Calculated properties

Q: What does r²SCAN give for tetragonal La2Pd4GaGe3 in P-4m2?
A: The theoretical density is 8.46 g/cm3, the energy relative to competing phases is -6 meV/atom, the cohesion energy is 4.77 eV per atom and the total DOS at the Fermi energy is 0.57 per eV per atom.